r²SCAN gives YPt2ZnAl (I-4m2) an ε_2^inter(3 eV) of 9.8 and an ε_2^inter(5 eV) of 6.1.
r²SCAN gives SrIrZn2 (R3m) a zz component of the Sr electric-field-gradient tensor in its principal axis system of -8.62 ×10²¹ V/m², an EFG asymmetry (Sr) of 0.00, an abs(C_Q) for Sr of 63.5 MHz and a highest-frequency Sr NQR line of 10.6 MHz.
r2SCAN+rVV10 gives CsThBS4 (P2_1/m) a theoretical minimum direct band gap of 2.79 eV and a theoretical electronic band gap E_g with SOC included of 2.77 eV.
HSE gives a (100) slab of ScInO3 (Pnma) (top layer 2 O, then O, from the bulk band edges) a surface ionisation energy of 6.67 eV.
r²SCAN gives a (001) slab of NaBaNb2O6 (P4/mmm) a surface energy per unit area of 1.05 J m⁻².
r²SCAN predicts that a (110) slab of MnRhGe (Ima2) (top layer a half-occupied layer of Rh, then Mn) has a local moment on the manganese atoms nearest the surface of 3.88 μ_B.
r²SCAN gives AgZnPS4 (I-4) a mean atoms-in-molecules (AIM) charge on Ag of 0.47 e, a mean atoms-in-molecules (AIM) charge on Zn of 0.98 e, a mean atoms-in-molecules (AIM) charge on P of 1.53 e and a mean atoms-in-molecules (AIM) charge on S of -0.74 e.
GGA-PBEsol gives Zr2Ga (I4/mcm) a cell length a of 6.620 angstrom and a c lattice constant of 5.397 angstrom. Experiment gives it a = 6.712, c = 5.443 Å (CuAl2 type).